Calculated properties

According to DFT-r2SCAN, AlZn6Cu2 in C2/m has a plasma frequency of 8.11 eV, a rms Fermi velocity of 11.1 ×10⁵ m/s, a resistivity times mean free path of 8.94 ×10⁻¹⁶ Ω m², a lowest plasma frequency of 7.50 eV, a highest plasma frequency of 9.07 eV and a resistivity times mean free path along best axis of 7.37 ×10⁻¹⁶ Ω m².
At the r2SCAN+rVV10 level, Sn4Se3S2 in C2/m shows a field gradient Vzz (S) of 5.21 ×10²¹ V/m², a field gradient's asymmetry (S) of 0.87, a quadrupole coupling size (S) of 8.74 MHz and a highest NQR line (S) of 4.90 MHz.
According to r2SCAN shifted to the HSE06 gap, TiCs3F8 in Cmcm has an onset of direct absorption at 1 per μm of 4.73 eV, a calculated onset above band gap of 0.32 eV, an onset of direct absorption at 10 per μm of 5.06 eV, a direct absorption at 589 nm of 0.00 per μm and an efficiency of an ideal solar cell 0.5 μm thick by direct absorption of 0.0 %.
According to r2SCAN+rVV10, GaLa3O(111) surface in Pm-3m (O termination above La3Ga) has a work function of 3.43 eV.
According to DFT-r2SCAN, Au2Ag3 in Immm (+5.4% shear strain between [010] and [100]) (remark: doubtful: two programs disagree under PBEsol) has a shortest distance from Ag to its first shell of neighbours of 2.854 Å.
According to DFT-r2SCAN, Ag7Sr2 in Cmcm has an electrons per atom (filled shells, Ag 4d) of 9.9 and a band centre from the Fermi level (filled shells, Ag 4d) of -4.91 eV.
According to DFT-r2SCAN, IrRuBaP2 in I-4m2 has a states at Fermi level with spin-orbit coupling of 0.32 per eV per atom.
At the DFT-r2SCAN level, Au2PdSr4 in Cm shows a states at Fermi level with spin-orbit coupling of 0.55 per eV per atom.
At the DFT-HSE06 level, PtCo2 in Cmcm (ε_[100] = -1.2%, uniaxial) shows a calculated band gap of 0.00 eV.
According to r2SCAN+rVV10, AlCuSeS in Pmm2 has a formation energy of -0.83 eV/atom.
According to DFT-r2SCAN, AlAg2PdY4 in R-3m has a bulk modulus of 76 GPa.
At the DFT-r2SCAN level, Ca4GeTe2S3 in C2 shows a hole mass (harmonic mean over directions) of 0.626 m_e, a median energy of the optical transitions of 4.986 eV and an energy of mixing from Ca4GeS5 and Ca4GeTe5 in the I4 structure of 65.00 meV/atom.
According to DFT-PBEsol, CdBa2TeO6 in R-3 (biaxially strained by +3.6% in the (0001) plane) has a lowest optical phonon at the zone centre (negative if imaginary) of 92.25 cm⁻¹, a mean electronic relative permittivity of 4.903 and a long-wavelength refractive index (mean over directions) of 2.214.
At the DFT-r2SCAN level, Ti2InS4 in Fd-3m (metal: Li, role: anode) shows a mean voltage with Li down to 0.05 V of 0.80 V, a capacity for Li down to 0.05 V of 976 mAh/g and a change of volume with Li down to 0.05 V of 119 %.
According to PET-OMat-S (machine-learned potential), CoCu2 in C2/m (remark: without LO-TO splitting) has a highest zone-center phonon frequency of 266 cm-1.
At the DFT-r2SCAN level, the (10-10) surface of Ba2MgH6 in P-3m1 (ending in BaH over 2 H) shows a surface energy of 0.62 J/m2.
At the PET-OMat-S (machine-learned potential) level, Cd2Ca3P4 in C2/m shows a lowest optical phonon at the zone centre (negative if imaginary) of 74.15 cm⁻¹.
According to DFT-r2SCAN, Pd2IrRh in R3m has a states at the Fermi level per eV per atom of its element (Rh 4d) of 1.39, a states at the Fermi level per eV per atom of its element (Ir 5d) of 1.14 and a states at the Fermi level per eV per atom of its element (Pd 4d) of 0.99.
According to r2SCAN+rVV10, C10H14CdN4O4 in P-1 has a calculated band gap of 4.86 eV.
At the DFT-r2SCAN level, Ga2InCo in Cmcm shows a nearest neighbours (Co–Ga) of 2.49 Å and a nearest neighbours (Co–In) of 2.58 Å.
At the DFT-r2SCAN level, UTh2Ca3N6 in C2/m shows a formation energy of -1.59 eV/atom.
According to DFT-HSE06, Ga4AlSb5 in R3m has a calculated band gap of 0.97 eV. In the lab, Al0.2Ga0.8Sb (alloy, F-43m) shows a band gap of 0.94 eV (300 K, cast ingot, p-type 8.6e17 to 2.8e18 cm-3, optical).
At the DFT-r2SCAN level, NiCaSi in C2/m shows a permittivity at 633 nm (ε1) of -2.8 and a permittivity at 633 nm (ε2) of 13.
At the DFT-HSE06 level, a thin (101)-oriented layer of PtIr2Ti3 (~11 Å thick ({301} of the parent tetragonal lattice), outermost Ir replaced by Rh) shows a calculated band gap of 0.00 eV.